Simulation summary

r2SCAN meta-GGA run on Ba₂AuZn₅ in Cmcm finished: mean Bader charge on barium atoms = 1.22 e, mean Bader charge on gold atoms = -1.12 e, mean Bader charge on zinc atoms = -0.26 e
r²SCAN+rVV10 run on K₂PbMgCl₆ in P2₁/c finished: mean Bader charge on potassium atoms = 0.87 e, mean Bader charge on lead atoms = 1.33 e, mean Bader charge on magnesium atoms = 1.74 e, mean Bader charge on chlorine atoms = -0.80 e
r2SCAN meta-GGA run on V2Te3 in P21/m finished: mean Bader charge on vanadium atoms = 1.14 e, mean Bader charge on tellurium atoms = -0.76 e
r2SCAN meta-GGA run on RbKIn2O2 in Cm finished: mean Bader charge on rubidium atoms = 0.76 e, mean Bader charge on potassium atoms = 0.80 e, mean Bader charge on indium atoms = 0.57 e, mean Bader charge on oxygen atoms = -1.35 e
r2SCAN meta-GGA run on Cs₂RbHgH₅ in I4/mcm finished: mean Bader charge on cesium atoms = 0.77 e, mean Bader charge on rubidium atoms = 0.84 e, mean Bader charge on mercury atoms = 0.06 e, mean Bader charge on hydrogen atoms = -0.49 e
r2SCAN meta-GGA run on SrCa3N2Br2 in Pm finished: mean Bader charge on strontium atoms = 1.42 e, mean Bader charge on calcium atoms = 1.45 e, mean Bader charge on nitrogen atoms = -2.03 e, mean Bader charge on bromine atoms = -0.85 e
r²SCAN+rVV10 run on Sr₃AlSb₃ in Pnma finished: mean Bader charge on strontium atoms = 1.40 e, mean Bader charge on aluminum atoms = 1.48 e, mean Bader charge on antimony atoms = -1.90 e
r2SCAN meta-GGA run on Y₂ScIn₉ in P4/mmm finished: mean Bader charge on yttrium atoms = 1.46 e, mean Bader charge on scandium atoms = 1.38 e, mean Bader charge on indium atoms = -0.48 e
r2SCAN meta-GGA run on Hf3C2As in P63/mmc finished: mean Bader charge on hafnium atoms = 1.93 e, mean Bader charge on carbon atoms = -2.17 e, mean Bader charge on arsenic atoms = -1.43 e
r2SCAN meta-GGA run on SrFe2In9 in P6/mmm finished: mean Bader charge on strontium atoms = 1.41 e, mean Bader charge on iron atoms = -0.21 e, mean Bader charge on indium atoms = -0.11 e
r2SCAN meta-GGA run on Sc₅Sb₄Se in Immm finished: mean Bader charge on scandium atoms = 1.59 e, mean Bader charge on antimony atoms = -1.63 e, mean Bader charge on selenium atoms = -1.46 e
r²SCAN+rVV10 run on HgZnSeS in R3m finished: mean Bader charge on mercury atoms = 0.55 e, mean Bader charge on zinc atoms = 0.87 e, mean Bader charge on selenium atoms = -0.72 e, mean Bader charge on sulfur atoms = -0.70 e
r²SCAN+rVV10 run on Mg₃In₂F₈ in C2/m finished: mean Bader charge on magnesium atoms = 1.79 e, mean Bader charge on indium atoms = 0.89 e, mean Bader charge on fluorine atoms = -0.89 e
r2SCAN meta-GGA run on CaRh₃O₄ in Pm-3n finished: mean Bader charge on calcium atoms = 1.57 e, mean Bader charge on rhodium atoms = 0.89 e, mean Bader charge on oxygen atoms = -1.06 e
r²SCAN+rVV10 run on HoZrSb in I4/mmm finished: mean Bader charge on holmium atoms = 1.38 e, mean Bader charge on zirconium atoms = 0.57 e, mean Bader charge on antimony atoms = -1.94 e
r²SCAN+rVV10 run on C₁₆H₁₅NOS in P1 finished: mean Bader charge on carbon atoms = 0.08 e, mean Bader charge on hydrogen atoms = 0.05 e, mean Bader charge on oxygen atoms = -1.20 e, mean Bader charge on nitrogen atoms = -1.06 e, mean Bader charge on sulfur atoms = 0.26 e
r²SCAN+rVV10 run on Ca8As5At in I-4 finished: mean Bader charge on calcium atoms = 1.39 e, mean Bader charge on arsenic atoms = -2.05 e, mean Bader charge on astatine atoms = -0.89 e
r2SCAN meta-GGA run on ZrNi₂B₂ in Cmc2₁ finished: mean Bader charge on zirconium atoms = 1.82 e, mean Bader charge on nickel atoms = -0.24 e, mean Bader charge on boron atoms = -0.66 e
r2SCAN meta-GGA run on Ti₄ZnSi₇ in I-4m2 finished: mean Bader charge on titanium atoms = 1.27 e, mean Bader charge on zinc atoms = -0.13 e, mean Bader charge on silicon atoms = -0.70 e
r²SCAN+rVV10 run on tribarium diarsenide (Ba₃As₂) in R-3c finished: mean Bader charge on barium atoms = 1.29 e, mean Bader charge on arsenic atoms = -1.93 e
r²SCAN+rVV10 run on Ba2AgAu3Bi4 in P-4m2 finished: mean Bader charge on barium atoms = 1.34 e, mean Bader charge on silver atoms = -0.18 e, mean Bader charge on gold atoms = -0.80 e, mean Bader charge on bismuth atoms = -0.03 e
r2SCAN meta-GGA run on barium tetrafluoroborate (Ba(BF₄)₂) in C2/m finished: mean Bader charge on barium atoms = 1.82 e, mean Bader charge on boron atoms = 2.52 e, mean Bader charge on fluorine atoms = -0.86 e
r2SCAN meta-GGA run on Sr₄CaAg in C2/c finished: mean Bader charge on strontium atoms = 0.82 e, mean Bader charge on calcium atoms = -1.40 e, mean Bader charge on silver atoms = -1.87 e
r²SCAN+U run on CuCr₃(PO₄)₄ in Pm finished: mean Bader charge on copper atoms = 1.37 e, mean Bader charge on chromium atoms = 2.03 e, mean Bader charge on phosphorus atoms = 3.87 e, mean Bader charge on oxygen atoms = -1.43 e
r2SCAN meta-GGA run on TaAl₅ in P6₃22 finished: mean Bader charge on tantalum atoms = -0.96 e, mean Bader charge on aluminum atoms = 0.19 e
r2SCAN meta-GGA run on Sr₂Mg₃Pd₄ in Cmce finished: mean Bader charge on strontium atoms = 1.29 e, mean Bader charge on magnesium atoms = 1.43 e, mean Bader charge on palladium atoms = -1.72 e
r²SCAN+rVV10 run on Bi₃MnSe₆ in R3 finished: mean Bader charge on bismuth atoms = 1.17 e, mean Bader charge on manganese atoms = 1.20 e, mean Bader charge on selenium atoms = -0.78 e
r2SCAN meta-GGA run on Mg2IrAg in Fm-3m finished: mean Bader charge on magnesium atoms = 1.60 e, mean Bader charge on iridium atoms = -2.31 e, mean Bader charge on silver atoms = -0.88 e
r²SCAN+U+rVV10 run on NaScCrCl6 in C2/c finished: mean Bader charge on sodium atoms = 0.89 e, mean Bader charge on scandium atoms = 2.02 e, mean Bader charge on chromium atoms = 1.40 e, mean Bader charge on chlorine atoms = -0.72 e
r2SCAN meta-GGA run on BaSrYSbO₆ in P222 finished: mean Bader charge on barium atoms = 1.58 e, mean Bader charge on strontium atoms = 1.64 e, mean Bader charge on yttrium atoms = 2.22 e, mean Bader charge on antimony atoms = 3.06 e, mean Bader charge on oxygen atoms = -1.41 e
r2SCAN meta-GGA run on Zn₃In₅ in P-1 finished: mean Bader charge on zinc atoms = -0.19 e, mean Bader charge on indium atoms = 0.11 e
r2SCAN meta-GGA run on Ag₄Ga₃ in R-3 finished: mean Bader charge on silver atoms = -0.18 e, mean Bader charge on gallium atoms = 0.24 e